First-principles data

crystal  symmetry  system  functional  remark  result
Ag₂HgSiSe₂S₂  C2, #5  -  r2SCAN  -  magnetic moment 0.00 μB/atom
W₉Si  P4/nmm, #129  -  r2SCAN  -  density 17.99 g/cm³; energy above competing phases 2 meV/atom; cohesive energy 7.68 eV/atom; states at Fermi level 0.35 per eV per atom
Ti₂Ge₅C₇  R3m, #160  -2.4% (0001) biaxial strain  PBEsol  without LO-TO splitting  highest zone-center phonon 781 cm-1
Na2CaEuF8  I-4m2  -  r2SCAN  -  energy above hull 6 meV/atom; cohesive energy 4.51 eV/atom; density 4.08 g/cm³
BaMgHgSb₂  Pnma, #62  temperature: 300  PBEsol  -  lattice thermal conductivity along c at 300 K by the Boltzmann equation in PBEsol 0.37 W/(m K)
BiMnO3  Cc  -  r2SCAN+U  -  sizes of spin moments (with spin-orbit coupling, Mn) 3.47 μB
ZrTeS  R3m, #160  -  r2SCAN+rVV10  -  plasma frequency 0.58 eV; rms Fermi velocity 2.54 ×10⁵ m/s; resistivity times mean free path 422 ×10⁻¹⁶ Ω m²; lowest plasma frequency 0.24 eV; highest plasma frequency 0.69 eV; resistivity times mean free path along best axis 312 ×10⁻¹⁶ Ω m²
HfV₂F₈  C2/m, #12  -  r2SCAN+U  -  highest phonon frequency 637 cm-1; mean phonon frequency 280 cm-1; Debye temperature of the mean phonon frequency 537 K; widest phonon gap 34 cm-1; zero point energy 52.1 meV/atom; isochoric specific heat at 298 K 0.533 J/(g K)
ordered SiS₁.₅Se₀.₅  P1, #1  P1-ordered  PET-OMat-S (machine-learned potential)  doubtful: it includes the strain energy of another functional's geometry  energy relative to the Cm order -0.328 meV/atom
Sr₃UZr₂N₆  C2/m, #12  -  r2SCAN  -  electrons per atom (filled shells, N 2p) 4.2; band centre from the Fermi level (filled shells, N 2p) -3.62 eV
NdBO₃ (neodymium orthoborate)  Pnma, #62  -  r2SCAN  4f moments left out  magnetic moment 0.00 μB/atom
CaAuGa₆  P4/mmm, #123  +1.5% (001) biaxial strain  PBEsol  -  energy relative to the unstrained cell 1.489 meV/atom; mean in-plane stress, positive in tension 0.820 GPa
AuAl  P2₁/m, #11  -  PET-MAD-S 1.6 (machine-learned potential)  doubtful: it relaxed to a cell whose proportions differ from the given one's by over 8%  shear modulus (Hill average) 26.09 GPa; Young's modulus (Hill average) 72.56 GPa; Poisson's ratio (Hill average) 0.391; longitudinal speed of sound in a polycrystal 3.694 km/s; transverse speed of sound in a polycrystal 1.564 km/s; elastic Debye temperature 203.0 K
TiNbAlN  P-6m2, #187  neutral N vacancy (V(N)), 32-atom simulation cell  vdW-DF2  -  density of states within about 0.4 eV of the Fermi level 0.515 states/eV per atom
double perovskite Ba₂CoMoO₆  -  -  PBEsol  -  bulk modulus 151 GPa
RbTmO₂  R-3m, #166  -  HSEsol  -  magnetic moment 0.50 μB/atom
TiCr  P63/mmc  -  r2SCAN  -  plasma frequency 0.91 eV; rms Fermi velocity 1.19 ×10⁵ m/s; resistivity times mean free path 79.0 ×10⁻¹⁶ Ω m²; lowest plasma frequency 0.83 eV; highest plasma frequency 0.94 eV; resistivity times mean free path along best axis 73.1 ×10⁻¹⁶ Ω m²
Zr₁₉.₇Hf₇.₅Ba₆.₁Sc₂.₅O₆₄.₂ glass  -  -  r2SCAN+rVV10  a learned potential made the glass  mean Born charge (Ba) 2.83 e; mean Born charge (Hf) 4.76 e; mean Born charge (O) -2.50 e; mean Born charge (Sc) 3.75 e; mean Born charge (Zr) 4.96 e
Sc₆NiIn₂  P-62m, #189  -  r2SCAN  -  volume 22.2 Å³/atom
SrAl₂H₂  P-3m1, #164  hole carriers  HSE06 with spin–orbit coupling  -  highest power factor over relaxation time (300 K) 2.1 ×10¹⁰ W/(m K² s); highest power factor over relaxation time (600 K) 7.6 ×10¹⁰ W/(m K² s); highest power factor over relaxation time (900 K) 17 ×10¹⁰ W/(m K² s)
La₄NS₃  Cmmm, #65  -  r2SCAN  -  calculated band gap 0.00 eV
BaBi2Nb2O9  I4/mmm  (102) surface, ending in NbO3 over Bi  r2SCAN  -  surface energy 1.35 J/m2
Xe (xenon)  Im-3m, #229  shear strain of +2.4% between the [001] and [110] directions  LDA  doubtful  hole mass (harmonic mean over directions) 1.018 m_e
MnSbS₂Cl  Pnma, #62  -  r2SCAN+rVV10  -  shear modulus 26.0 GPa; Young's modulus 64.9 GPa; Poisson ratio 0.25; density 4.22 g/cm³; hydrostatic bulk modulus 41.7 GPa; universal anisotropy index 0.31